{"formula": "orthorhombic Sr7Pt3 intermetallic", "sg": "Pnma", "xc": "r2SCAN", "mean Bader charge (Sr) [e]": 1.09, "mean Bader charge (Pt) [e]": -2.55}
{"formula": "cubic LiTaIrGa intermetallic", "sg": "F-43m", "xc": "PBEsol", "lowest optical phonon at the zone centre (negative if imaginary) [cm⁻¹]": 170.8, "mean electronic relative permittivity": 20.06, "mean lattice thermal conductivity at 300 K [W/(m K)]": 24.68, "mean lattice thermal conductivity at 300 K with a single isotope of each element [W/(m K)]": 25.26, "long-wavelength refractive index (mean over directions)": 4.479, "birefringence (extraordinary less ordinary index)": 0.000}
{"formula": "Co8NiAg", "sg": "P3m1", "xc": "r2SCAN", "density of states within about 0.2 eV of the Fermi level [states/eV per atom]": 0.618, "spin polarisation near the Fermi level [%]": -58.71, "largest spin moment on one atom [μB]": 1.861}
{"formula": "monoclinic YPd4Pt intermetallic", "sg": "C2/m", "xc": "r2SCAN", "electrons per atom (filled shells, Y 4d)": 1.9, "band centre from the Fermi level (filled shells, Y 4d) [eV]": -3.13, "electrons per atom (filled shells, Pd 4d)": 9.3, "band centre from the Fermi level (filled shells, Pd 4d) [eV]": -2.57, "electrons per atom (filled shells, Pt 5d)": 9.0, "band centre from the Fermi level (filled shells, Pt 5d) [eV]": -2.85}
{"formula": "cubic cadmium zinc telluride Cd7ZnTe8", "sg": "F-43m", "case": "Mg_i center", "xc": "the study of a defect (r2SCAN+rVV10, against HSE06's band edges)", "defect's formation energy in mid-gap, under the growth that favours it [eV]": 0.87, "interstitial's formation energy in mid-gap, from its element [eV]": -0.15}
{"formula": "film of tetragonal Hf3Ge2 (110) on monoclinic InNbO4 (110)", "xc": "r2SCAN+rVV10", "shortest distance across [Å]": 2.05, "interface dipole [eV]": 0.765}
{"formula": "tetragonal lanthanum palladium oxide La2Pd2O5", "sg": "P42/m", "case": "Pd_La center, under the most favorable growth conditions for the defect", "xc": "r2SCAN with HSE06 band edges", "remark": "further charges may be stable", "formation energy with Fermi level in mid gap [eV]": 0.64}
{"formula": "tetragonal calcium magnesium iron oxide CaMg30FeO32", "sg": "P4/mmm", "xc": "r2SCAN+U", "formation energy [eV per atom]": -2.99}
{"formula": "orthorhombic Cu2CdSiS4", "sg": "Pmn21", "xc": "r2SCAN", "isochoric specific heat at 298 K [J/(g K)]": 0.445}
{"formula": "orthorhombic lithium aluminum selenide LiAlSe2", "sg": "Pna21", "xc": "HSE06", "electronic permittivity": 4.50, "refractive index": 2.12, "birefringence": 0.039, "reflectance below the gap": 0.129, "electronic polarisability [Å³ per formula unit]": 12.0}
{"formula": "monoclinic barium silver nickel fluoride BaAg2NiF6", "sg": "P21/c", "xc": "r2SCAN+U", "bulk over shear modulus": 5.62, "longitudinal sound speed [km/s]": 3.78, "transverse sound speed [km/s]": 1.43, "mean sound speed [km/s]": 1.63, "Debye temperature [K]": 195, "minimum lattice thermal conductivity [W/(m K)]": 0.60}
{"formula": "tetragonal Pd9PtAg2 intermetallic", "sg": "P4/mmm", "xc": "r2SCAN", "states at Fermi level with spin-orbit coupling [per eV per atom]": 1.25}
{"formula": "Fe2Ge3O8", "sg": "C2/m", "xc": "r2SCAN+U", "elastic constant (C11) [GPa]": 253, "elastic constant (C12) [GPa]": 81.0, "elastic constant (C13) [GPa]": 115, "elastic constant (C22) [GPa]": 339, "elastic constant (C23) [GPa]": 121, "elastic constant (C33) [GPa]": 310}
{"formula": "monoclinic Ge3SbTe6", "sg": "P21/m", "xc": "r2SCAN+rVV10", "states at Fermi level with spin-orbit coupling [per eV per atom]": 0.26}
{"formula": "orthorhombic Mg2SnBi intermetallic", "sg": "Cmcm", "xc": "r2SCAN+rVV10", "formation energy [eV per atom]": -0.11}
{"formula": "tetragonal Sc4PtAl3 intermetallic", "sg": "P4/mmm", "xc": "r2SCAN", "states at the Fermi level per eV per atom of its element (Sc 3d)": 0.46, "states at the Fermi level per eV per atom of its element (Pt 5d)": 0.21, "states at the Fermi level per eV per atom of its element (Al 3p)": 0.13}
{"formula": "Li4Cu3", "sg": "P6/mmm", "case": "spin-orbit: if heavy", "xc": "isotropic Eliashberg theory in r2SCAN", "superconducting temperature by isotropic Eliashberg theory [K]": 0.1}
{"formula": "trigonal Mn2GeI6", "sg": "P-31m", "xc": "r2SCAN+U+rVV10", "energy above hull [meV/atom]": 0.0, "density [g/cm³]": 5.04, "formation energy with spin-orbit coupling [eV/atom]": -0.650}
{"formula": "monoclinic lithium magnesium beryllium hydride LiMgBeH5", "sg": "C2/c", "xc": "r2SCAN shifted to the HSE06 gap", "refractive index at 589 nm (at 25° from a)": 1.79, "refractive index at 589 nm (along b)": 1.79, "refractive index at 589 nm (at 50° from c)": 1.81}
{"formula": "film of trigonal CaMg2Bi2 (0001) on monoclinic Ta2O5 (100)", "xc": "r2SCAN+rVV10", "work of separation [J/m²]": 0.785, "shortest distance across [Å]": 2.04, "interface dipole [eV]": -0.386}
{"formula": "monoclinic MgRh2Zn6 intermetallic", "sg": "C2/m", "xc": "r2SCAN", "interband ε2 (0.5 eV)": 75, "interband ε2 (0.75 eV)": 44, "interband ε2 (1 eV)": 29, "interband ε2 (1.25 eV)": 23, "interband ε2 (1.5 eV)": 18, "interband ε2 (2 eV)": 15}
{"formula": "tetragonal terbium silver selenide TbAgSe2", "sg": "I41md", "xc": "r2SCAN", "field gradient Vzz (Ag) [×10²¹ V/m²]": 3.51, "field gradient's asymmetry (Ag)": 0.34}
{"formula": "tetragonal Ti3Cu2 intermetallic", "sg": "I4/mmm", "case": "under 4 GPa pressure", "xc": "MACE-MPA-0 (machine-learned potential)", "lowest optical phonon at the zone centre (negative if imaginary) [cm⁻¹]": 144.7}
{"formula": "orthorhombic tungsten manganese boride WMnB", "sg": "Pmma", "xc": "r2SCAN", "states at the Fermi level per eV per atom of its element (W 5d)": 0.46, "states at the Fermi level per eV per atom of its element (Mn 3d)": 0.75, "states at the Fermi level per eV per atom of its element (B 2p)": 0.078}
{"formula": "triclinic C16H4Cl4N4", "sg": "P-1", "case": "under 1 GPa pressure", "xc": "HSE12s", "computed band gap [eV]": 2.24}
{"formula": "triclinic Cu2ZnSnTeSe3", "sg": "P1", "xc": "r2SCAN", "computed band gap [eV]": 0.11}
{"formula": "orthorhombic iron arsenide FeAs4", "sg": "C2221", "xc": "r2SCAN", "electron Frohlich coupling": 0.200, "electron polaron binding [meV]": 6.9, "electron polaron mass [m_e]": 0.82, "mean longitudinal polar phonon [meV]": 34}
{"formula": "rhombohedral silver fluoride Ag2F3", "sg": "R-3c", "case": "relaxed from R-3", "xc": "r2SCAN", "remark": "doubtful", "lattice constant c [Å]": 13.72}
{"formula": "Na2BaSiO4", "sg": "I-42m", "xc": "r2SCAN", "electrons per atom (filled shells, Ba 5p)": 5.9, "band centre from the valence band top (filled shells, Ba 5p) [eV]": -10.84, "electrons per atom (filled shells, Si 3p)": 0.9, "band centre from the valence band top (filled shells, Si 3p) [eV]": -3.16, "electrons per atom (filled shells, O 2p)": 5.3, "band centre from the valence band top (filled shells, O 2p) [eV]": -1.65}
{"formula": "NaP", "sg": "P212121", "case": "N on P's site, site 4a at 0.11 0.56 0.53", "xc": "r2SCAN with HSE06 band edges", "transition level above valence band (+1/0) [eV]": 0.15, "transition level below conduction band (+1/0) [eV]": 1.40, "transition level above valence band (0/-1) [eV]": 1.36, "transition level below conduction band (0/-1) [eV]": 0.19}
{"formula": "tetragonal Cs2K2Mg4SbAs3", "sg": "I4mm", "case": "+1.5% equibiaxial strain in (001)", "xc": "HSE06", "computed band gap [eV]": 1.60}
{"formula": "Rb3AlF7", "sg": "P4/mbm", "xc": "r2SCAN", "states at the Fermi level per eV per atom of its element (Al 3p)": 0.002, "states at the Fermi level per eV per atom of its element (F 2p)": 1.48}